r2SCAN gives CdGeO₃ perovskite in Pnma, No. 62 a phonon entropy at 50 K of 5.5 J/(mol K), a phonon entropy at 100 K of 23.0 J/(mol K), a phonon entropy at 200 K of 63.5 J/(mol K), a phonon entropy at 298 K of 98.5 J/(mol K), a phonon entropy at 600 K of 174.0 J/(mol K) and a phonon entropy at 1000 K of 235.0 J/(mol K). PBEsol+DMFT gives HfNbS2Te2 in Cm a γ of 7.500 mJ/(mol K²).